Simulation summary

Y5Zr3Ni16As12 (P-62m) | GGA-PBEsol | superconducting gap Δ: 0.033 meV | λL: 150 nm | coherence length: 690 nm | renormalized Sommerfeld coefficient γ0(1 + λep): 68 mJ/(K² mol of formula units) | D(EF) including both spins: 0.58 per eV per atom | unscreened plasma energy ħω_pl: 1.5 eV
MnP-type PdSi (Pnma) | r2SCAN meta-GGA | superconducting gap Δ: 0.021 meV | λL: 42 nm | coherence length: 6100 nm | renormalized Sommerfeld coefficient γ0(1 + λep): 1.6 mJ/(K² mol of formula units) | D(EF) including both spins: 0.25 per eV per atom | unscreened plasma energy ħω_pl: 5.5 eV
Al3 Pd1 Si2 Y3 (P6̄2m) | r2SCAN meta-GGA | superconducting gap Δ: 0.14 meV | superconducting gap spread: 93 % | λL: 76 nm | coherence length: 450 nm | renormalized Sommerfeld coefficient γ0(1 + λep): 11 mJ/(K² mol of formula units) | D(EF) including both spins: 0.36 per eV per atom
YRhSi (Pnma) | r2SCAN meta-GGA | superconducting gap Δ: 0.039 meV | λL: 78 nm | coherence length: 1500 nm | renormalized Sommerfeld coefficient γ0(1 + λep): 4.0 mJ/(K² mol of formula units) | D(EF) including both spins: 0.41 per eV per atom | unscreened plasma energy ħω_pl: 3.0 eV
Heusler YPd₂Sn | r2SCAN meta-GGA | superconducting gap Δ: 1.2 meV | superconducting gap spread: 51 % | λL: 74 nm | coherence length: 33 nm | renormalized Sommerfeld coefficient γ0(1 + λep): 12 mJ/(K² mol of formula units) | D(EF) including both spins: 0.45 per eV per atom